DFT-PBEsol run on Sr3SeTe2 [P-3m1] (remark: doubtful: it relaxed to a cell whose proportions differ from the given one's by over 8%) finished: unit cell volume = 203.1 Å³, number of formula units Z = 1